Simulation summary

hexagonal FeInO3, start: r²SCAN
functional: G0W0 from r²SCAN
band gap by G0W0 from r2SCAN: 2.40 eV
least direct gap within one spin by G0W0 from r2SCAN: 2.41 eV
splitting of the conduction edge between the spins by G0W0 from r2SCAN: 0.00 eV
splitting of the valence edge between the spins by G0W0 from r2SCAN: 0.00 eV

Cr1 O6 V2 Zr1 [Ibca, orthorhombic]
functional: Boltzmann equation in r²SCAN
share of the lattice thermal conductivity that is tunnelling between modes at 300 K by the Boltzmann equation in r2SCAN: 12.01 %
mean width of the phonons, as a share of their frequency, at 300 K by the Boltzmann equation in r2SCAN: 1.94 %

B2 Nb1 Re1(001) slab [Amm2, orthorhombic]
functional: r2SCAN
surface energy: 2.67 J/m²

Mn2Ti3GaS8 [R-3m], on the lattice of Mn2Cr3GaS8
functional: PBEsol+DMFT
largest lasting moment of a d shell in the paramagnet: 4.220 μB
largest instantaneous moment of a d shell: 4.296 μB

Ca1 S3 Sn2 [I4/mmm, tetragonal]
functional: r²SCAN + spin-orbit coupling
valence spin splitting: 0.00 meV
valence spin splitting coefficient α: 0.00 eV Å
conduction spin splitting: 0.00 meV
conduction spin splitting coefficient α: 0.00 eV Å

Ca1 Ir2 Zn3 [Cmcm, orthorhombic]
functional: r2SCAN
states at the Fermi level: 0.41 per eV per atom

Sr2CrNpO6 [I4/m]
functional: r²SCAN+U
hole mass (in the ab plane): 32 m_e
hole mass (along c): 15 m_e

Ti4Ta2C5 [C2/m]
functional: r2SCAN
shear modulus: 171 GPa
Young's modulus: 411 GPa